Calculated properties

[DFT-HSE06] monoclinic YLuBi2O8 in C2, #5, 1 + 1 superlattice: computed electronic band gap = 2.40 eV
[DFT-HSE06] cubic CaLa2O4 in Fd-3m, #227: computed electronic band gap = 5.32 eV
[rVV10] triclinic C11H17NO3 in P1, #1: computed electronic band gap = 4.23 eV
[DFT-HSE06] Li2SrTiS4 in I-42m: computed electronic band gap = 2.93 eV
[DFT-HSE06] monoclinic Cs2TlSbBr6 in P2_1/c, #14: computed electronic band gap = 1.96 eV
[r²SCAN+rVV10] Ge2AsTe6 in C2/c: computed electronic band gap = 0.00 eV
[DFT-r2SCAN] monoclinic Zr2RhIr in Pm, #6: computed electronic band gap = 0.00 eV
[LDA+SOC] trigonal MgHgS2 in P3m1, #156: computed electronic band gap = 0.49 eV
[DFT-PBEsol] orthorhombic BaCaAl4Se4Te4 in C222, #21: computed electronic band gap = 1.97 eV
[DFT-HSE06] KSn3Br7 in C2/m: computed electronic band gap = 2.49 eV
[r²SCAN+rVV10] CaLa2CrO6 in R-3 (remark: doubtful: the run may have ended in a false, metastable or unconverged electronic or spin state): computed electronic band gap = 0.00 eV
[DFT-HSE06] monoclinic HgSb2Se2Cl2 in C2/m, #12: computed electronic band gap = 1.03 eV